Simulation summary

- WRu2Zn (space group Fm-3m), at 5 GPa: PET-OMat-S (machine-learned potential) frequency of the lowest Γ-point optical mode (negative values denote imaginary frequencies) 136.2 1/cm
- InGa₂N₂As (space group Imm2), (001) in-plane biaxial strain of +1.5%, no out-of-plane cell relaxation: MACE-MPA-0 (machine-learned potential) (remark: doubtful: it relaxed to a cell whose proportions differ from the given one's by over 8%) frequency of the lowest Γ-point optical mode (negative values denote imaginary frequencies) 62.31 1/cm
- YAu2Tl (space group Fm-3m): HSE06 hybrid DFT frequency of the lowest Γ-point optical mode (negative values denote imaginary frequencies) 66.84 1/cm
- CsGeSb (space group P3m1): DFT (PBEsol) frequency of the lowest Γ-point optical mode (negative values denote imaginary frequencies) 61.81 1/cm
- NbMoPd (space group P4/nmm), -2% biaxial strain in the (001) plane: HSE06 hybrid DFT frequency of the lowest Γ-point optical mode (negative values denote imaginary frequencies) 107.0 1/cm
- PbCdSn₂Se₄ (lead cadmium tin selenide) (space group Pmmm): MACE-MPA-0 (machine-learned potential) frequency of the lowest Γ-point optical mode (negative values denote imaginary frequencies) -35.06 1/cm
- Pb₂GeTe₂F₂ (space group P4̄m2): BLYP frequency of the lowest Γ-point optical mode (negative values denote imaginary frequencies) -27.52 1/cm
- PtNiGe₂Si₂ (space group R3̄m), +2.4% strain along [0001], no Poisson relaxation: r2SCAN meta-GGA frequency of the lowest Γ-point optical mode (negative values denote imaginary frequencies) 54.67 1/cm
- InFBrI (space group R3m): rVV10 frequency of the lowest Γ-point optical mode (negative values denote imaginary frequencies) 45.41 1/cm
- La-Pt-Al compound La₂Pt₂Al (space group Immm): MACE-MPA-0 (machine-learned potential) frequency of the lowest Γ-point optical mode (negative values denote imaginary frequencies) 66.26 1/cm
- V-Rh-Ag compound VRh₂Ag (space group Ama2): PET-OMat-S (machine-learned potential) frequency of the lowest Γ-point optical mode (negative values denote imaginary frequencies) 26.60 1/cm
- WGeSi (space group Cmmm): HSE06 hybrid DFT frequency of the lowest Γ-point optical mode (negative values denote imaginary frequencies) 139.6 1/cm
- BeAg2PbTe3Se (space group P1): PET-OMAD-S (machine-learned potential) frequency of the lowest Γ-point optical mode (negative values denote imaginary frequencies) 28.26 1/cm
- ScCd3AlO6 (space group R3m), at 4 GPa: HSE06 hybrid DFT frequency of the lowest Γ-point optical mode (negative values denote imaginary frequencies) 24.22 1/cm
- NaLuO₂ (sodium lutetium oxide) (space group P6₃/mmc), under uniaxial strain of +2% in the [11̄00] direction: r2SCAN meta-GGA frequency of the lowest Γ-point optical mode (negative values denote imaginary frequencies) 29.47 1/cm, mean high-frequency relative permittivity 3.417, n_∞ (orientational average) 1.849
- Hg₂SSe (space group I4̄2d): DFT-LDA frequency of the lowest Γ-point optical mode (negative values denote imaginary frequencies) 21.91 1/cm